[HSE06+MBD-FI (on r2SCAN+rVV10's structures)] brucite magnesium hydroxide, scheme: MBD-FI, parts: layers: exfoliation energy in HSE06+MBD-FI = 32.9 meV/Å²
[HSE06+MBD-FI (on r2SCAN+rVV10's structures, with its gain from restacking)] ZnS₂ (zinc disulfide) (P6₃/mmc), scheme: MBD-FI, parts: layers: exfoliation energy in HSE06+MBD-FI = 19.8 meV/Å²